First-principles data

HgSn11Se22 (P-1) was studied in r²SCAN+rVV10, where its unit cell volume (34 atoms) equals 918.0 Å³. NbRh4Al5 (P4/mmm) was studied in r2SCAN meta-GGA, where its volume of the conventional unit cell equals 138.9 Å³, its number of atoms in the cell equals 10 and its volume per atom equals 13.89 Å³. Within SevenNet-l3i5 (machine-learned potential), Cu2ZnSnO4 (P-3m1) is found to have a volume of the unit cell (8 atoms) of 109.5 Å³ and a volume per atom of 13.69 Å³. Sr2PbTi3O9 (P4/mmm) was studied in DFT (PBE), where its volume of the conventional unit cell equals 185.0 Å³ and its number of formula units Z equals 1. Within vdW-DF3-opt2, SnSi3 (Cm) is found to have a cell volume of 377.1 Å³ and a number of formula units Z of 4. Within DFT (PBEsol), Cu2In4SbPS4 (C222) is found to have a unit cell volume of 565.5 Å³ and a number of formula units Z of 2. Ni3GeO5 (P4/nmm) was studied in PBE+U, where its unit cell volume equals 201.4 Å³ and its number of formula units Z equals 2. TaNb12Bi3 (Pmmm) was studied in r2SCAN meta-GGA, where its conventional cell volume equals 304.5 Å³ and its number of atoms in the cell equals 16. Within r2SCAN meta-GGA, Ge6SnSi3C6 (Pm) is found to have a unit cell volume of 225.6 Å³, a number of formula units Z of 1 and a volume per atom of 14.10 Å³. Pr2GeBr2 (P-3m1) was studied in r²SCAN+D3(BJ), where its conventional cell volume (Z = 1) equals 160.8 Å³. Rh5Cu (P4/mmm) was studied in r²SCAN+rVV10+SOC, where its conventional cell volume equals 79.64 Å³, its number of atoms in the cell equals 6 and its volume per atom equals 13.27 Å³. Within DFT (PBEsol), HfZr2TiO8 (I-42m) is found to have a unit cell volume of 259.9 Å³ and a number of atoms in the cell of 24. Y2Cu3Ga6 (P-62m) was studied in r2SCAN meta-GGA, where its conventional cell volume (Z = 1) equals 193.1 Å³. Nb8Au (I4/mmm) was studied in r²SCAN+SOC, where its unit-cell volume (18 atoms) equals 322.4 Å³. Ga3Sb2As (P-1) was studied in HSE06 hybrid DFT, where its volume of the unit cell equals 325.3 Å³ and its number of formula units Z equals 2. Within r2SCAN meta-GGA, CaLa3Pt3 (R-3) is found to have a cell volume (hexagonal axes, Z = 6) of 1201 Å³. LaIr2 (Fd-3m) was studied in HSE06 hybrid DFT, where its unit cell volume (24 atoms) equals 451.0 Å³. LiGaSeS (I212121) was studied in HSE06 hybrid DFT, where its unit cell volume (Z = 4) equals 345.7 Å³. guanajuatite (Bi2Se3) was studied in vdW-DF-cx, where its conventional cell volume (Z = 4) equals 550.2 Å³ and its volume per atom equals 27.51 Å³. Within r2SCAN meta-GGA, LiCuAl2 (Fm-3m) is found to have a cell volume (Z = 4) of 215.5 Å³. Within PET-OMat-S+D3(BJ) (machine-learned potential), In2Ga3As3Sb2 (Imm2) is found to have a unit cell volume of 549.0 Å³, a number of formula units Z of 2 and a volume per atom of 27.45 Å³. Cd2AsBr (P3m1) was studied in PET-OMat-S (machine-learned potential), where its conventional cell volume equals 132.8 Å³ and its number of formula units Z equals 1. TaAsO5 (Pnma) was studied in SevenNet-0+D3(BJ) (machine-learned potential), where its unit-cell volume equals 450.1 Å³ and its number of formula units Z equals 4. NaLi3Zr2Se6 (C2) was studied in DFT (PBEsol), where its volume of the unit cell equals 500.7 Å³ and its number of formula units Z equals 2.